Calculated properties

* La₆Sb₃AsP₂ in C2/m: r²SCAN+rVV10 resistivity × MFP, worst axis 228 ×10⁻¹⁶ Ω m²
* V3GeO8 in Immm: HSE06 (remark: doubtful) computed VBM–CBM gap 2.02 eV
* In₃GaAsP₃ in Pm: HSE06 D_calc 4.846 g/cm^3, mean nearest-neighbour distance 2.478 Å, unit-cell edge length a 5.849 Å, unit-cell edge length b 4.121 Å, unit-cell edge length c 8.273 Å, interaxial angle β in the conventional cell 90.07 °
* Zr₃CN₂ in P-3m1, in the unit cell of Ti₃CN₂: rSCAN electronic DOS in a window of about ±0.2 eV centered on the Fermi energy 0.239 states/eV per atom
* Ta3Nb2Fe2 in I4/mmm: r²SCAN electric field gradient V_zz at Nb 3.37 ×10²¹ V/m², quadrupole asymmetry parameter for niobium 0.00, magnitude of C_Q(Nb) 26.1 MHz, highest ν_NQR(Nb) 4.35 MHz, electric field gradient V_zz at Fe -2.49 ×10²¹ V/m², quadrupole asymmetry parameter for iron 0.00
* Sr2AuSn3 in Fmmm: r²SCAN Im ε_inter at ħω = 3 eV 13, Im ε_inter at ħω = 5 eV 5.0
* SrB₄S₇ in Pmn2₁: r²SCAN (remark: signs depend on the cell's orientation) ionic Pockels coefficient r33 -0.01 pm/V, ionic Pockels coefficient r51 -0.21 pm/V, ionic Pockels coefficient r23 -0.14 pm/V, ionic Pockels coefficient r42 0.13 pm/V, ionic Pockels coefficient r13 0.48 pm/V
* Sr₃Ag₄Ga₄ in Immm: r²SCAN Fermi-level density of states 0.48 per eV per atom
* MgAg₂SiSSe₃ in Cm, substitutional Br on the Se site (BrSe) (site 1 of 2), on 1 of 12 sublattice sites: B3PW91 computed widest DOS gap near the Fermi level E_F 1.305 eV, computed electronic gap between occupied and empty levels 1.305 eV, net spin magnetization integrated over the cell 1 μ_B, maximum local spin moment 0.249 μ_B
* Sr₄GaNbO₈ in P2₁/c: r²SCAN shifted to the HSE06 gap n_∞ 1.90, ε_∞ 3.63, n at 589 nm 1.94, optical anisotropy Δn in the long-wavelength limit 0.026, birefringence at a wavelength of 589 nm 0.028, Abbe number 34
* BaSrLaCa₃ in I4/mmm: PBEsol electronic DOS in a window of about ±0.4 eV centered on the Fermi energy 1.528 states/eV per atom, shear modulus (VRH average) 9.34 GPa, Young's modulus (Voigt–Reuss–Hill average) 23.50 GPa, ω_max(Γ) of the simulation cell 147.9 cm-1, energy of mixing ΔE_mix (reference states: BaSr₂Ca₃ and BaLa₂Ca₃, both in space group P4/mmm) 26.42 meV atom⁻¹, Poisson's ratio (Voigt–Reuss–Hill average) 0.258
* Rb₄Y₃PaSe₈ in R-3m: r²SCAN+rVV10 first-neighbor distance r(Y–Se) 2.89 Å, first-neighbor distance r(Pa–Se) 2.92 Å, first-neighbor distance r(Rb–Se) 3.38 Å